copper cobalt fluoride (Cu2CoF6) (Cc) / r2SCAN+U / electron effective mass 6.00 m_e
sodium thallium indium oxide (Na3Tl2InO6) (C2/m) / TASK / electron effective mass 0.37 m_e
LiPH2Se2 (C2/m) / r2SCAN+rVV10 / electron effective mass 0.49 m_e
GeF4 (C2/c) / r2SCAN+D3(BJ) / electron effective mass 0.71 m_e
potassium yttrium protactinium selenide (K2Y2PaSe6) (C2/m) / r2SCAN+rVV10 / electron effective mass 1.90 m_e
zinc-blende ZnTe / r2SCAN+rVV10 / electron effective mass 0.12 m_e [experimental value: electron mass = 0.124 m_e]
Zn2Fe(PO4)2·4H2O (P21/c) / r2SCAN+U / electron effective mass 0.49 m_e
C14H14PtO16 (P-1) / r2SCAN+rVV10 / electron effective mass 1.80 m_e
cesium silver zinc fluoride (Cs2AgZn2F7) (I4/mmm) / r2SCAN / electron effective mass 0.63 m_e
C3H6N8 (P-1), pressurized to 1.5 GPa / r2SCAN (remark: doubtful) / electron effective mass 4.16 m_e
potassium iridium sulfide (KIrS2) (P6_3/mmc) / WC / electron effective mass 0.40 m_e
barium strontium osmium hydride (BaSrOsH6) (F-43m) / MS1 / electron effective mass 0.97 m_e
strontium iron fluoride (SrFe2F6) (C2/m) / r2SCAN+U / electron effective mass 0.63 m_e
Cs2GeOSeS (C2/m) / r2SCAN+rVV10 / electron effective mass 0.44 m_e
palladium platinum bromide (PdPtBr6) (P-31m) / r2SCAN+rVV10 / electron effective mass 5.20 m_e
sodium lithium silver selenide (Na2LiAgSe2) (Ibam) / r2SCAN / electron effective mass 0.22 m_e